Hg₃ZnS₃Te (R3m) / r²SCAN / unit cell volume (hexagonal axes): 634.4 Å³ / number of formula units Z: 3